Calculated properties

PBE+U gives KFeSn$_{3}$O$_{8}$ (Cm) a total spin moment of 0.00 μB/formula unit.
r²SCANh gives La$_{2}$Ta$_{2}$N$_{5}$F (Cm) a total spin moment of 0.00 μB/formula unit.
r²SCAN+rVV10 predicts that Ag2CdSe2 (P-3m1) has a total spin moment of 0.00 μB/formula unit.
r²SCAN+rVV10 predicts that Ni$_{2}$RhIr$_{2}$ (Cmcm) has a total spin moment of 0.00 μB/formula unit.
GGA-PBEsol predicts that Heusler Ni$_{2}$HfAl (Fm-3m) has a total spin moment of 0.00 μB/formula unit.
HSE06 hybrid DFT gives CsTaB$_{2}$O$_{6}$ (Pmn2$_{1}$) a total spin moment of 0.00 μB/formula unit.
GGA-PBE gives rhombohedral La$_{2}$MnCoO$_{6}$ a total spin moment of 6.0 μB/formula unit.
rev-vdW-DF2 predicts that LiBa$_{2}$Zn (R3m) has a total spin moment of 0.00 μB/formula unit.
DFT-LDA gives Bi$_{3}$FeO (Pm-3m) (remark: not the ground state; doubtful) a total spin moment of 2.36 μB/formula unit.
GGA-PBE gives WMn$_{3}$Co$_{4}$P$_{4}$ (Pm) (remark: another spin order may be lower) a total spin moment of 10.09 μB/formula unit.
GGA-PBE gives Y$_{2}$MgFeO$_{6}$ (P2$_{1}$/c) a total spin moment of 2.0 μB/formula unit.
HSE06 hybrid DFT predicts that CdBe$_{5}$Te$_{6}$ (P31m) has a total spin moment of 0.00 μB/formula unit.